Calculated properties

## GdReH9 (space group P63/mmc)
HSE06 hybrid DFT results
calculated smallest direct gap: 0.73 eV

## Y3Zn4Al2 (space group C2/m)
r2SCAN meta-GGA results
absorption cross section per particle volume (C_abs/V) for a small sphere immersed in water, 400 to 700 nm: 22 μm²/μm³
absorption cross section per particle volume (C_abs/V) for a small sphere immersed in water, 700 to 1350 nm: 6.4 μm²/μm³

## cubic PrAlO3
r2SCAN meta-GGA results
Pugh's ductility index (B/G): 1.43
longitudinal speed of sound: 7.91 km/s
transverse wave speed c_T: 4.76 km/s
mean acoustic wave velocity: 5.27 km/s
Debye characteristic temperature: 712 K
minimum lattice thermal conductivity κ_min: 2.0 W/mK

## amorphous Si73C27 at 2.321 g/cm³
r2SCAN+rVV10 results
remark: a learned potential made the glass
harmonic lattice specific heat C_V at 100 K: 0.245 J/g·K
harmonic lattice specific heat C_V at 150 K: 0.421 J/g·K
harmonic lattice specific heat C_V at 200 K: 0.562 J/g·K
harmonic lattice specific heat C_V at 250 K: 0.669 J/g·K
harmonic lattice specific heat C_V at room temperature: 0.749 J/g·K
harmonic lattice specific heat C_V at 400 K: 0.853 J/g·K

## Sc5PS4(010) surface (space group Immm), film 10.3 angstroms in thickness
HSE06 hybrid DFT results
near-Fermi-level density of states (DOS, window half-width ≈ 0.2 eV): 0.507 states/eV per atom

## BaAgSF (space group P4/nmm), electrons
HSE06 with spin–orbit coupling results
peak τ-scaled power factor σS²/τ at room temperature: 2.5 ×10¹⁰ W/(m K² s)
peak τ-scaled power factor σS²/τ at 600 K: 6.7 ×10¹⁰ W/(m K² s)
peak τ-scaled power factor σS²/τ at 900 K: 11 ×10¹⁰ W/(m K² s)

## C40H24N2Ni2O10 (space group P-1)
r2SCAN+rVV10 results
E_above_hull: 213 meV/atom
E_coh per atom: 5.51 eV atom⁻¹
ρ_calc: 1.53 g cm⁻³

## HgCd2Te3 (space group Cc), interstitial F
the study of a defect (r2SCAN+rVV10, against HSE06's band edges) results
defect formation enthalpy at mid-gap E_F under the growth conditions most favourable to the defect: 0.81 eV
ΔE_f of the interstitial (E_F at mid-gap, μ of the pure element): -2.47 eV

## FePdCl6 (space group C2/c)
HSE06 hybrid DFT results
maximum absolute site-projected moment within Fe spheres: 4.08 Bohr magnetons
maximum absolute site-projected moment within Pd spheres: 0.55 Bohr magnetons
maximum absolute site-projected moment within Cl spheres: 0.26 Bohr magnetons

## La2RhSi3 (space group P6/mmm), neutral native silicon interstitial, 24-atom cell, μ_i = μ_i(pure element)
DFT (PBEsol) results
energy of formation: 1.34 eV

## La5InSn2 (space group I4/mcm)
r2SCAN meta-GGA results
number of electrons in occupied 5d states per La atom: 2.1
DOS-weighted average of E − E_F over occupied La 5d states: -1.47 eV
number of electrons in occupied 4f states per La atom: 0.1
DOS-weighted average of E − E_F over occupied La 4f states: -1.06 eV
number of electrons in occupied 5s states per In atom: 1.1
DOS-weighted average of E − E_F over occupied In 5s states: -5.27 eV

## YMnAlO5 (space group Pbam), calculated at 300 K
r2SCAN+U results
heat-carrier mean free path (median): 96 nm
thermal-conductivity-weighted median phonon group velocity: 4.3 km/s
median lifetime of heat-carrying phonons: 15 ps

## CaYInBr6 (space group P-31c)
r2SCAN+rVV10 results
number of electrons in occupied 4d states per Y atom: 1.7
number of electrons in occupied 5s states per In atom: 2.0
In 5s-band center vs. VBM (occupied states): -2.26 eV
number of electrons in occupied 5p states per In atom: 0.8
number of electrons in occupied 4p states per Br atom: 5.5
Br 4p-band center vs. VBM (occupied states): -2.55 eV

## RbSmMo2O8 (space group Pbcn), F on O's site, site 8d at 0.24 0.41 0.68, in the growth that favours it most
r2SCAN with HSE06 band edges results
formation energy for E_F in the middle of the band gap: 0.10 eV

## NbAs2(001) on RuO2(100), coincidence cell 4
r2SCAN+rVV10 results
ideal work of separation (W_sep): 3.23 J/m2
minimum atom–atom distance between film and substrate: 1.84 angstrom
Φ(film) − Φ(substrate): -1.80 eV

## La3CuO2S3 (space group Pnma)
r2SCAN meta-GGA results
n-type DOS effective mass: 1.8 mₑ
conduction-band effective DOS at room temperature: 6.2e+19 cm^-3
splitting between the lowest and second-lowest conduction bands: 0.00 eV
hole mass: 0.80 mₑ
effective hole mass for density of states calculations: 1.2 mₑ
effective DOS N_v (T = 300 K): 3.5e+19 cm^-3